DFT results

crystal, symmetry, system, functional, remark, result
SrMgB2O5, P21/c, "F on O's site, site 4e at 0.13 0.18 0.88, in the growth that favours it most", r2SCAN with HSE06 band edges, -, defect formation energy at the valence band maximum (q = +1) -2.41 eV; defect formation energy at the valence band maximum (q = 0) 2.84 eV; defect formation energy at the valence band maximum (q = -1) 6.94 eV
CuGa₂AsTe₂, No. 119, "Ga on the Cu site (GaCu), at the chemical potential limit most favorable to the defect", r2SCAN+rVV10 with HSE06 band edges, further charges may be stable, defect formation energy at the valence band maximum (q = +2) 0.37 eV; defect formation energy at the valence band maximum (q = 0) 1.65 eV